At the r2SCAN level, In2MgGeN4 (I-42m) shows an αe of 0.361, an e⁻ polaron binding energy of 29 meV, a conduction-band polaron mass of 0.16 m_e, a Fröhlich polaron coupling constant for holes of 0.902, a binding energy of the hole polaron of 72 meV and an average ħω_LO of 79 meV.